Calculated properties

Formula, Space group, Theory, Result
LaPd2Al9, I41/amd, r²SCAN, E above hull 41 meV per atom; crystal binding energy relative to isolated atoms 4.20 eV per atom; DOS at the Fermi level 0.37 per eV per atom; unenhanced Sommerfeld coefficient γ 10.3 mJ/(mol K²); D_calc 4.79 g/cc
Pd6AgAu, C2/m, r²SCAN, E above hull 11 meV per atom; crystal binding energy relative to isolated atoms 3.90 eV per atom; DOS at the Fermi level 1.07 per eV per atom; unenhanced Sommerfeld coefficient γ 20.16 mJ/(mol K²); D_calc 12.62 g/cc; E_form (SOC) -0.046 eV per atom
BaAu3P, Cmcm, r²SCAN, E above hull 85 meV per atom; crystal binding energy relative to isolated atoms 3.69 eV per atom; DOS at the Fermi level 0.41 per eV per atom; unenhanced Sommerfeld coefficient γ 4.85 mJ/(mol K²); D_calc 11.19 g/cc; E_form (SOC) -0.554 eV per atom
BaLa3S4, P63/mmc, r2SCAN+rVV10, E above hull 26 meV per atom; crystal binding energy relative to isolated atoms 5.84 eV per atom; DOS at the Fermi level 0.48 per eV per atom; unenhanced Sommerfeld coefficient γ 9.04 mJ/(mol K²); D_calc 5.30 g/cc
MnRhCuGa, F-43m, r²SCAN, E above hull 70 meV per atom; crystal binding energy relative to isolated atoms 4.23 eV per atom; DOS at the Fermi level 0.39 per eV per atom; unenhanced Sommerfeld coefficient γ 3.72 mJ/(mol K²); D_calc 9.00 g/cc
Ca2LaN, P4/nmm, r2SCAN+rVV10, E above hull 40 meV per atom; crystal binding energy relative to isolated atoms 4.12 eV per atom; DOS at the Fermi level 0.58 per eV per atom; unenhanced Sommerfeld coefficient γ 5.44 mJ/(mol K²); D_calc 3.35 g/cc
Zr2Mn2Si2C, C2/m, r²SCAN, E above hull 65 meV per atom; crystal binding energy relative to isolated atoms 5.63 eV per atom; DOS at the Fermi level 0.44 per eV per atom; unenhanced Sommerfeld coefficient γ 7.28 mJ/(mol K²); D_calc 6.06 g/cc
BaAg2Sn, R-3m, r²SCAN, E above hull 78 meV per atom; crystal binding energy relative to isolated atoms 3.12 eV per atom; DOS at the Fermi level 0.29 per eV per atom; unenhanced Sommerfeld coefficient γ 2.68 mJ/(mol K²); D_calc 6.85 g/cc; E_form (SOC) -0.359 eV per atom